DFT results

compound & symmetry & functional & result \\
\hline
AgMn2O4 & #15 & DFT-r2SCAN & unit cell volume (Z = 4) 316.4 Å³ \\
Ca3AuSn3Ge2 & #189 & DFT-r2SCAN & unit cell volume 222.1 Å³; number of formula units Z 1; volume per atom 24.67 Å³ \\
Eu2YbSbO6 & #14 & DFT-r2SCAN & unit cell volume 276.0 Å³; number of atoms in the cell 20; volume per atom 13.80 Å³ \\
In2AsBi & I-42d & DFT-r2SCAN & unit cell volume 530.2 Å³; number of atoms in the cell 16 \\
Ca3La2Pd4 & #14 & DFT-r2SCAN & unit cell volume 453.2 Å³; number of atoms in the cell 18 \\
Cs3TlF6 & #139 & DFT-PBEsol & unit cell volume (20 atoms) 485.6 Å³ \\
TiMoNi2Si2 & #26 & SevenNet-0 (machine-learned potential) & unit cell volume 155.9 Å³; number of atoms in the cell 12 \\
Pb2CdF6 & Immm & DFT-r2SCAN & unit cell volume 284.0 Å³; number of atoms in the cell 18 \\
Dy2Ti2O7 (dysprosium titanate) & #227 & DFT-r2SCAN & unit cell volume (88 atoms) 1026 Å³ \\
Ca2Al4SnGe & Cmmm & PET-OMAD-S (machine-learned potential) & unit cell volume 323.2 Å³; number of formula units Z 2 \\
MgHf4InN2 & #187 & r2SCAN+SOC & unit cell volume (8 atoms) 135.6 Å³ \\
K2BaHgTe2 & #164 & r2SCAN+rVV10 & unit cell volume (6 atoms) 215.8 Å³ \\